First-principles data

Calculations on Al3Te2Se (C2/m, no. 12) with r2SCAN (remark: doubtful: the cell and its end members may not have kept one structure) yield a mixing energy relative to AlTe and AlSe in the Fm-3m structure of 14.94 meV atom⁻¹.